{"compound": "BaZrB2O6", "space_group": "R-3", "method": "DFT-PBE", "cell volume (hexagonal axes) [Å³]": 405.0, "number of formula units Z": 3}
{"compound": "HfMo2", "space_group": "Fd-3m", "method": "r2SCAN-L", "unit cell volume (Z = 8) [Å³]": 432.5, "volume per atom [Å³]": 18.02}
{"compound": "SnIrTeSe6", "space_group": "P-31m", "method": "r2SCAN+rVV10", "unit-cell volume [Å³]": 444.6, "number of atoms in the cell": 18}
{"compound": "InPdPtSc", "space_group": "F-43m", "method": "MACE-MPA-0 (machine-learned potential)", "conventional cell volume [Å³]": 286.7, "number of formula units Z": 4, "volume per atom [Å³]": 17.92}
{"compound": "FeK2Ge3Se8", "space_group": "P21", "method": "HSE06+D3", "remark": "D3 may have made this false", "unit cell volume (56 atoms) [Å³]": 1522}
{"compound": "CsS3", "space_group": "P-1", "method": "DFT-PBEsol", "volume of the unit cell (16 atoms) [Å³]": 478.6}
{"compound": "NiSeTe", "space_group": "P213", "method": "PET-OMat-S (machine-learned potential)", "volume of the unit cell (12 atoms) [Å³]": 235.2}
{"compound": "RbCsH4P2O8", "space_group": "Pm", "method": "r2SCAN+D4", "unit cell volume [Å³]": 217.0, "number of formula units Z": 1, "volume per atom [Å³]": 13.56}
{"compound": "MgPt5P", "space_group": "P4/mmm", "method": "vdW-DF-C09", "cell volume V (Z = 1) [Å³]": 106.2}
{"compound": "Pd2B", "space_group": "C2/m", "method": "DFT-PBEsol", "cell volume (12 atoms) [Å³]": 140.8}
{"compound": "Ag3CeAs2", "space_group": "P-3m1", "method": "rMS-RPBEl", "unit-cell volume [Å³]": 122.1, "number of atoms in the cell": 6, "volume per atom [Å³]": 20.36}
{"compound": "HfWS3Te", "space_group": "P3m1", "method": "rev-vdW-DF2", "cell volume V (6 atoms) [Å³]": 126.4, "volume per atom [Å³]": 21.06}
{"compound": "hcp Co", "space_group": "P63/mmc", "method": "DFT-PBEsol", "unit cell volume (2 atoms) [Å³]": 20.75}
{"compound": "Mn2O3F", "space_group": "Cmcm", "method": "r2SCAN+U", "unit cell volume (Z = 4) [Å³]": 239.5}
{"compound": "Pb3SeO6", "space_group": "R-3", "method": "DFT-HSE06", "remark": "doubtful: two programs disagree under PBEsol", "cell volume V (hexagonal axes, Z = 3) [Å³]": 439.2}
{"compound": "NbFeCa2O6", "space_group": "P21/c", "method": "DFT-r2SCAN", "unit cell volume (20 atoms) [Å³]": 233.4}